{"compound": "Sn3VO5", "space_group": "Pmmn", "method": "r2SCAN", "volume of the unit cell [Å³]": 276.1, "number of atoms in the cell": 18}
{"compound": "C15 GdPt2", "method": "r2SCANh", "unit cell volume [Å³]": 450.2, "number of atoms in the cell": 24, "volume per atom [Å³]": 18.76}
{"compound": "MgHfZrPd", "space_group": "P4mm", "method": "PET-MAD-S 1.6 (machine-learned potential)", "unit cell volume (4 atoms) [Å³]": 80.28}
{"compound": "Co6Ge4C", "space_group": "P63/mmc", "method": "PBE", "cell volume (Z = 2) [Å³]": 274.1, "volume per atom [Å³]": 12.46}
{"compound": "CuCoSe2", "space_group": "P3m1", "method": "PBE", "remark": "not the ground state", "volume of the conventional unit cell [Å³]": 80.07, "number of formula units Z": 1}
{"compound": "Bi2Se2S", "space_group": "P3m1", "method": "r2SCAN+D4", "unit cell volume (Z = 1) [Å³]": 143.8, "volume per atom [Å³]": 28.76}
{"compound": "Ba7Bi3O2", "space_group": "I4/mmm", "method": "r2SCAN+rVV10", "unit cell volume [Å³]": 835.0, "number of formula units Z": 2}
{"compound": "europium diselenide", "space_group": "Immm", "method": "PBEsol", "conventional cell volume (Z = 4) [Å³]": 308.3}
{"compound": "Li8Hf3TiN8", "space_group": "Pm", "method": "r2SCAN", "conventional cell volume [Å³]": 192.6, "number of atoms in the cell": 20}
{"compound": "Na2H(OH)", "space_group": "Pmn21", "method": "PBE", "cell volume (Z = 2) [Å³]": 145.7, "volume per atom [Å³]": 14.57}
{"compound": "Na2SnH6", "space_group": "Fm-3m", "method": "PBEsol", "conventional cell volume (36 atoms) [Å³]": 424.4}
{"compound": "Sn2CGe", "space_group": "P63mc", "method": "PET-OMat-S (machine-learned potential)", "volume of the conventional unit cell (8 atoms) [Å³]": 182.5, "volume per atom [Å³]": 22.81}